DFT results

[DFT-r2SCAN] Cs2SnAs2O6 (No. 164): enthalpy of formation = -1.68 eV atom⁻¹
[r2SCAN+rVV10] C5H5Cl2N3 (Iba2): enthalpy of formation = -0.17 eV atom⁻¹